Calculated properties

According to DFT-HSE06, Sc₂Lu₂N₂S₃ [C2/m] has a magnetic moment of 0.00 μB per formula unit.
According to r2SCAN+rVV10, V₃TeBr₇ [P3m1] has a total magnetic moment of 6.00 μB per formula unit.
According to DFT-PBE, MnRuCo2Si2 [P-3m1] (remark: another spin order may be lower) has a total spin moment of 5.00 μB/formula unit.
At the rev-vdW-DF2 level, BiTlO₃ [R3c] shows a net magnetic moment of 0.00 μB/formula unit.
According to PBEsol+U, FeTlK₂O₄ [I4̄] (remark: not the ground state) has a net moment per formula unit of 5.00 μB.
According to HISS, AgNi₃ [Pmm2] (remark: doubtful: the cell isn't fully relaxed; another spin order may be lower) has a magnetic moment of 3.02 μB/formula unit.
At the DFT-r2SCAN level, Al₂CuHf₅ [I4/mcm] shows a magnetic moment per formula unit of 2.65 μB.
According to DFT-r2SCAN, Np₄EuN₅ [R3̄m] has a magnetic moment of 6.27 μB per formula unit.